[r²SCAN+rVV10] Mn2GaGe (I4mm): density of electronic states g(E) within roughly 0.2 eV on either side of the Fermi level = 0.513 states/eV per atom, mean carrier speed at the Fermi energy = 5.319 10⁵ m/s, degree of spin polarisation around EF = -6.22 %, maximum spin magnetic moment on a single atom = 3.533 μB
[r²SCAN+rVV10] TiNi5Cu2 (I4/mmm), under biaxial strain of -0.8% in the (001) plane (remark: doubtful: the average over energy may be far from the value at the Fermi level itself, and can even change the other way): density of electronic states g(E) within roughly 0.2 eV on either side of the Fermi level = 0.701 states/eV per atom
[DFT (LDA)] ordered Ga0.5Al1.5NBi (Cmm2), constrained to the GaAl3N2Sb2 lattice: density of electronic states g(E) within roughly 0.2 eV on either side of the Fermi level = 0.227 states/eV per atom
[DFT (LDA)] Mo6RhAl (Pm-3) (remark: doubtful: the average over energy may be far from the value at the Fermi level itself, and can even change the other way): density of electronic states g(E) within roughly 0.2 eV on either side of the Fermi level = 0.954 states/eV per atom
[DFT-HSE06] La5SeP4 (R-3m): density of electronic states g(E) within roughly 0.2 eV on either side of the Fermi level = 0.201 states/eV per atom
[vdW-DF2] BeSiB (F-43m): density of electronic states g(E) within roughly 0.2 eV on either side of the Fermi level = 0.381 states/eV per atom, mean carrier speed at the Fermi energy = 9.030 10⁵ m/s, direction-averaged Drude plasma frequency = 9.267 eV, direction-averaged resistivity scaling figure of merit (ρ0λ) = 5.617 10⁻¹⁶ Ω m²
[r²SCAN+SOC] LuCu4In (F-43m), +2.4% biaxial strain in the (001) plane: density of electronic states g(E) within roughly 0.2 eV on either side of the Fermi level = 0.105 states/eV per atom, E(ε) − E(0) = 10.16 meV atom⁻¹, mean in-plane stress σ∥ (positive = tensile) = 4.353 GPa
[DFT-r2SCAN] Ta2Se5 (Cmmm): density of electronic states g(E) within roughly 0.2 eV on either side of the Fermi level = 0.567 states/eV per atom
[DFT-HSE06] ZrAgGa2 (P4/mmm), at 4.5 GPa: density of electronic states g(E) within roughly 0.2 eV on either side of the Fermi level = 0.267 states/eV per atom, mean carrier speed at the Fermi energy = 8.016 10⁵ m/s
[r²SCAN+SOC] InB3Sb2As2 (Cm): density of electronic states g(E) within roughly 0.2 eV on either side of the Fermi level = 0.153 states/eV per atom
[BEEF-vdW] Ru9Co (P-6m2): density of electronic states g(E) within roughly 0.2 eV on either side of the Fermi level = 0.941 states/eV per atom, degree of spin polarisation around EF = -5.30 %, maximum spin magnetic moment on a single atom = 1.404 μB
[HSE03] Rh2Ni3 (Immm), under biaxial strain of -0.5% in the (100) plane: density of electronic states g(E) within roughly 0.2 eV on either side of the Fermi level = 0.413 states/eV per atom, degree of spin polarisation around EF = -45.20 %, maximum spin magnetic moment on a single atom = 1.141 μB, E(ε) − E(0) = -14.63 meV atom⁻¹, mean in-plane stress σ∥ (positive = tensile) = 0.045 GPa